BiSnIr in F$\bar{4}$3m, No. 216 by r²SCAN -> mean Bader basin volume (Ir) 24.2 Å³, mean Bader basin volume (Sn) 21.4 Å³, mean Bader basin volume (Bi) 24.2 Å³
ZrBaSe$_3$ in Pm$\bar{3}$m, No. 221 by HSE06 -> calculated band gap 0.68 eV
Cs3AgO in Pm-3m, (210) surface by r²SCAN (remark: perhaps lowered by a distortion) -> surface energy 0.13 J/m²
NiCo$_2$Sc$_4$ in R$\bar{3}$m, No. 166 by r²SCAN -> formation energy -0.22 eV per atom